Computed values

| Formula | Space group | Functional | Density-of-states mass of the holes in HSE06 [mₑ] |
|---|---|---|---|
| tetragonal ordered Mg0.5Cd0.5GeP2 | I-4 | HSE06 with spin-orbit coupling where it matters, at 300 K | 0.47 |
| orthorhombic Ag2GeTe2S | Cmc2_1 | HSE06 with spin-orbit coupling where it matters, at 300 K | 1.67 |